With LAK, we obtain for cubic Laves phase TaCr₂ a unit cell volume (Z = 8) of 339.3 Å³ and a volume per atom of 14.14 Å³.
Calculations on ZrTiGe₂Si₂ [C2/m] with DFT (PBEsol) yield a unit cell volume of 191.3 Å³ and a number of formula units Z of 2.
Calculations on NiCu₅ [R32] with r2SCAN meta-GGA yield a unit-cell volume (hexagonal axes, 18 atoms) of 202.4 Å³ and a volume per atom of 11.25 Å³.
With DFT (PBEsol), we obtain for Mg₂Zn₂Te₃Se [Pm] a unit cell volume of 462.9 Å³ and a number of formula units Z of 2.
With MS1, we obtain for PtAg [R-3m] a volume of the unit cell (hexagonal axes, Z = 6) of 187.3 Å³.
Calculations on rock-salt lead(II) telluride [Fm-3m] with revPBE yield a cell volume V of 294.5 Å³ and a number of formula units Z of 4.
Calculations on YGeCl₅ [C2/m] with r²SCAN+D4 yield a volume of the conventional unit cell (28 atoms) of 848.4 Å³.
Calculations on ordered CdSe₀.₂Te₀.₈ [R3m] with DFT (PBEsol) yield a unit cell volume (hexagonal axes, 30 atoms) of 987.4 Å³ and a volume per atom of 32.91 Å³.
Calculations on ordered Pd₃Cd₀.₅Zn₀.₅ [P4/mmm] with r2SCAN meta-GGA yield a conventional cell volume of 121.7 Å³ and a number of atoms in the cell of 8.
Calculations on MnNi₅ [Cmmm] with MACE-MPA-0 (machine-learned potential) yield a volume of the conventional unit cell of 135.1 Å³ and a number of atoms in the cell of 12.
With HSE06 hybrid DFT, we obtain for BaPb₄Te₂S₃ [Imm2] a volume of the unit cell of 621.4 Å³ and a number of atoms in the cell of 20.
Calculations on Sr₅CaO₆ [C2/m] with MACE-MPA-0 (machine-learned potential) yield a conventional cell volume of 407.7 Å³ and a number of formula units Z of 2.
With DFT (PBEsol), we obtain for Y₂OsPt₃Si₄ [P-4m2] a unit cell volume (Z = 1) of 166.6 Å³ and a volume per atom of 16.66 Å³.
Calculations on Ti5Mo4Ir [P4/mmm] with DFT-LDA yield a cell volume V (10 atoms) of 148.4 Å³.
Calculations on PrB4 [P4/mbm] with DFT (PBEsol) yield a cell volume V of 204.2 Å³, a number of formula units Z of 4 and a volume per atom of 10.21 Å³.
Calculations on PtS [P42/mmc] with PET-OMAD-S (machine-learned potential) yield a unit cell volume (4 atoms) of 73.18 Å³.